CsCl-type nickel monoaluminide; r2SCAN; total spin moment: 0.00 μB per formula unit
wurtzite manganese(II) selenide; SCAN+rVV10 (remark: not the ground state); total spin moment: 5.0 μB per formula unit